Computed values

Compound	Symmetry	Method	Result
Ti4TaNb	P-1	DFT-r2SCAN	Ti 3d partial density of states at the Fermi level per eV per Ti atom 1.24; Ta 5d partial density of states at the Fermi level per eV per Ta atom 0.80; Nb 4d partial density of states at the Fermi level per eV per Nb atom 0.92
Ba4AgTi3O12	Im-3m	DFT-r2SCAN	Ag 4d partial density of states at the Fermi level per eV per Ag atom 0.91; Ba 5d partial density of states at the Fermi level per eV per Ba atom 0.002; Ti 3d partial density of states at the Fermi level per eV per Ti atom 0.086; O 2p partial density of states at the Fermi level per eV per O atom 0.16
HfZrTi2P2	#107	DFT-r2SCAN	Hf 5d partial density of states at the Fermi level per eV per Hf atom 0.33; Zr 4d partial density of states at the Fermi level per eV per Zr atom 0.37; Ti 3d partial density of states at the Fermi level per eV per Ti atom 0.79; P 3p partial density of states at the Fermi level per eV per P atom 0.048
TaNbCo4	#216	DFT-r2SCAN	Ta 5d partial density of states at the Fermi level per eV per Ta atom 0.65; Nb 4d partial density of states at the Fermi level per eV per Nb atom 0.69; Co 3d partial density of states at the Fermi level per eV per Co atom 0.52
CaRhAs2	#62	DFT-r2SCAN	Ca 3d partial density of states at the Fermi level per eV per Ca atom 0.27; Rh 4d partial density of states at the Fermi level per eV per Rh atom 0.82; As 4s partial density of states at the Fermi level per eV per As atom 0.011; As 4p partial density of states at the Fermi level per eV per As atom 0.29
Ca4In3Sn	P4/mmm	DFT-r2SCAN	Ca 3d partial density of states at the Fermi level per eV per Ca atom 0.29; In 5s partial density of states at the Fermi level per eV per In atom 0.051; In 5p partial density of states at the Fermi level per eV per In atom 0.47; Sn 5s partial density of states at the Fermi level per eV per Sn atom 0.051; Sn 5p partial density of states at the Fermi level per eV per Sn atom 0.48
Mg2IrGa	#194	DFT-r2SCAN	Ir 5d partial density of states at the Fermi level per eV per Ir atom 0.52; Ga 4s partial density of states at the Fermi level per eV per Ga atom 0.071; Ga 4p partial density of states at the Fermi level per eV per Ga atom 0.81
Ba2CuP2	#12	r2SCAN+rVV10	Ba 5d partial density of states at the Fermi level per eV per Ba atom 0.026; Cu 3d partial density of states at the Fermi level per eV per Cu atom 0.012; P 3p partial density of states at the Fermi level per eV per P atom 0.021